First-principles data

- tetragonal Zr2VIn [P4/mmm]: GGA-PBEsol (remark: without LO-TO splitting) highest zone-center phonon frequency 210 cm-1
- monoclinic CaClI [C2/m], at 0.5 GPa: HSE06+D3 (remark: without LO-TO splitting) highest zone-center phonon frequency 243 cm-1
- tetragonal PtNi4 [I4/m], ε_[110] = -4.5%, uniaxial: r²SCAN (remark: without LO-TO splitting) highest zone-center phonon frequency 277 cm-1
- SrSb2F12 [P-1]: r2SCAN+rVV10 (remark: without LO-TO splitting) highest zone-center phonon frequency 714 cm-1